Within r²SCAN+D4, SiICl (No. 11) is found to have a cell volume V of 199.4 Å³ and a number of atoms in the cell of 6.
Within r²SCAN, zinc-blende BP (F-43m) is found to have a cell volume V of 93.28 Å³ and a number of formula units Z of 4.
Within r²SCAN, Hf2TaC2N (No. 44) is found to have a cell volume (Z = 2) of 140.9 Å³.
Within HSE06+D3(BJ), Bi2SeSTe (No. 8) is found to have a unit-cell volume (10 atoms) of 280.4 Å³.
double perovskite Ba2CaReO6 (No. 225) was studied in r²SCAN, where its unit-cell volume (40 atoms) equals 587.2 Å³.
ZrNiGe (No. 186) was studied in r²SCAN, where its volume of the conventional unit cell equals 95.26 Å³ and its number of atoms in the cell equals 6.
Within r²SCAN+D3(BJ), AsSb3S3Te3 (Pm) is found to have a volume of the conventional unit cell of 281.2 Å³ and a number of atoms in the cell of 10.
Within r²SCAN+rVV10, MgMn2N2 (No. 12) is found to have a unit cell volume (10 atoms) of 107.0 Å³.